Crystal, Space group, Case, Theory, Remark, Result
Ca2RuH6, "Fm-3m, No. 225", p-type conduction, HSE06+SOC, "The holes are so heavy that they may hop rather than move in bands, which the calculation assumes", Seebeck coefficient at 300 K (doping 1e+18 per cm³) 851 μV/K; Seebeck coefficient at 300 K (doping 1e+19 per cm³) 653 μV/K; Seebeck coefficient at 300 K (doping 1e+20 per cm³) 454 μV/K; Seebeck coefficient at 300 K (doping 1e+21 per cm³) 253 μV/K
ε-VO(PO4), "Cc, No. 9", p-type conduction, r²SCAN+SOC, -, Seebeck coefficient at 300 K (doping 1e+18 per cm³) 721 μV/K; Seebeck coefficient at 300 K (doping 1e+19 per cm³) 523 μV/K; Seebeck coefficient at 300 K (doping 1e+20 per cm³) 327 μV/K; Seebeck coefficient at 300 K (doping 1e+21 per cm³) 145 μV/K
CsHSO4, "P21/c, No. 14", p-type conduction, HSE06+SOC, "The holes are so heavy that they may hop rather than move in bands, which the calculation assumes", Seebeck coefficient at 300 K (doping 1e+18 per cm³) 794 μV/K; Seebeck coefficient at 300 K (doping 1e+19 per cm³) 595 μV/K; Seebeck coefficient at 300 K (doping 1e+20 per cm³) 397 μV/K; Seebeck coefficient at 300 K (doping 1e+21 per cm³) 200 μV/K
YAgMgTe3, P21/m, holes, r²SCAN+SOC, "The undoped crystal's own electrons and holes change the coefficient by 10 μV/K or more up to 10¹⁸ per cm³ at 600 K and up to 10¹⁹ at 900 K, and the second set's often at heavier doping and lower temperature too. Those values, of which some even have their sign reversed, hang on the gap, and on giving electrons and holes the same relaxation time. r2SCAN usually makes a gap too narrow. HSE06 gives these bands a gap of 0.89 eV", Seebeck coefficient at 300 K (doping 1e+18 per cm³) 408 μV/K; Seebeck coefficient at 300 K (doping 1e+19 per cm³) 220 μV/K; Seebeck coefficient at 300 K (doping 1e+20 per cm³) 91 μV/K; Seebeck coefficient at 300 K (doping 1e+21 per cm³) 39 μV/K
Sr2ScNbO6, "C2/m, No. 12", p-type conduction, HSE06+SOC, -, Seebeck coefficient at 300 K (doping 1e+18 per cm³) 697 μV/K; Seebeck coefficient at 300 K (doping 1e+19 per cm³) 499 μV/K; Seebeck coefficient at 300 K (doping 1e+20 per cm³) 306 μV/K; Seebeck coefficient at 300 K (doping 1e+21 per cm³) 145 μV/K
Hg3Te2S, "Cmc21, No. 36", free carriers (electrons), r²SCAN+SOC, "The undoped crystal's own electrons and holes change the coefficient by 10 μV/K or more up to 10¹⁸ per cm³ at 300 K, up to 10¹⁹ at 600 K and up to 10¹⁹ at 900 K, and the second set's often at heavier doping and lower temperature too. Those values hang on the gap, and on giving electrons and holes the same relaxation time. r2SCAN usually makes a gap too narrow", Seebeck coefficient at 300 K (doping 1e+18 per cm³) -91 μV/K; Seebeck coefficient at 300 K (doping 1e+19 per cm³) -56 μV/K
Cs2Hg3S4, Ibam, electrons, HSE06+SOC, -, Seebeck coefficient at 300 K (doping 1e+18 per cm³) -342 μV/K; Seebeck coefficient at 300 K (doping 1e+19 per cm³) -160 μV/K; Seebeck coefficient at 300 K (doping 1e+20 per cm³) -44 μV/K
β-KSiH3, -, free carriers (electrons), HSE06+SOC, -, Seebeck coefficient at 300 K (doping 1e+18 per cm³) -466 μV/K; Seebeck coefficient at 300 K (doping 1e+19 per cm³) -274 μV/K; Seebeck coefficient at 300 K (doping 1e+20 per cm³) -132 μV/K; Seebeck coefficient at 300 K (doping 1e+21 per cm³) -82 μV/K
lime (CaO), -, free carriers (electrons), HSE06+SOC, -, Seebeck coefficient at 300 K (doping 1e+18 per cm³) -526 μV/K; Seebeck coefficient at 300 K (doping 1e+19 per cm³) -329 μV/K; Seebeck coefficient at 300 K (doping 1e+20 per cm³) -148 μV/K; Seebeck coefficient at 300 K (doping 1e+21 per cm³) -39 μV/K
Nb3Cr3C, Fd-3m, electrons, r²SCAN+SOC, "The undoped crystal's own electrons and holes change the coefficient by 10 μV/K or more up to 10²¹ per cm³ at 300 K, up to 10²¹ at 600 K and up to 10²¹ at 900 K, and the second set's often at heavier doping and lower temperature too. Those values hang on the overlap, and on giving electrons and holes the same relaxation time. r2SCAN can close a real gap. HSE06 gives these bands no gap", Seebeck coefficient at 300 K (doping 1e+18 per cm³) -9 μV/K; Seebeck coefficient at 300 K (doping 1e+19 per cm³) -9 μV/K; Seebeck coefficient at 300 K (doping 1e+20 per cm³) -16 μV/K; Seebeck coefficient at 300 K (doping 1e+21 per cm³) -40 μV/K
Zr2TiSnO8, "P2, No. 3", p-type conduction, r²SCAN+SOC, -, Seebeck coefficient at 300 K (doping 1e+18 per cm³) 724 μV/K; Seebeck coefficient at 300 K (doping 1e+19 per cm³) 526 μV/K; Seebeck coefficient at 300 K (doping 1e+20 per cm³) 332 μV/K; Seebeck coefficient at 300 K (doping 1e+21 per cm³) 156 μV/K
CaMg2Bi2, "P-3m1, No. 164", free carriers (electrons), HSE06+SOC, -, Seebeck coefficient at 300 K (doping 1e+18 per cm³) -478 μV/K; Seebeck coefficient at 300 K (doping 1e+19 per cm³) -288 μV/K; Seebeck coefficient at 300 K (doping 1e+20 per cm³) -128 μV/K; Seebeck coefficient at 300 K (doping 1e+21 per cm³) -36 μV/K